First-principles data

formula  symmetry  case  theory  result
BiIn2SnSe4  P2/m  -  r2SCAN+rVV10  permittivity at 633 nm (ε1) -0.02; permittivity at 633 nm (ε2) 25
sillenite Bi12TiO20  -  -  r2SCAN+rVV10  formation energy -1.55 eV/atom
CaLa2Zn8  Immm  -  DFT-r2SCAN  quadrupole coupling size (La) 30.6 MHz; highest NQR line (La) 6.11 MHz
VS3O9  Cc, no. 9  -  r2SCAN+U  field gradient Vzz (V) 2.46 ×10²¹ V/m²; field gradient's asymmetry (V) 0.62; quadrupole coupling size (V) 3.10 MHz; highest NQR line (V) 0.637 MHz
KCuS  Pnma, no. 62  electron transport  r2SCAN with spin–orbit coupling  Seebeck coefficient at 300 K (doping 1e+18 per cm³) -450 μV/K; Seebeck coefficient at 300 K (doping 1e+19 per cm³) -256 μV/K; Seebeck coefficient at 300 K (doping 1e+20 per cm³) -95 μV/K; Seebeck coefficient at 300 K (doping 1e+21 per cm³) -33 μV/K
Li2GeBr4  Fdd2, no. 43  -  DFT-HSE06  calculated least direct gap 3.65 eV; calculated band gap with spin-orbit coupling 3.17 eV
UFeAs2  P4/nmm, no. 129  [100] axis strained uniaxially by +1%  PBEsol+SOC  density of states within about 0.2 eV of the Fermi level 1.457 states/eV per atom; largest spin moment on one atom 0.153 μB; largest orbital moment on one atom, in size 0.210 μB
Sr2SnO4  Cmce, no. 64  -  DFT-HSE06  volume 14.8 Å³/atom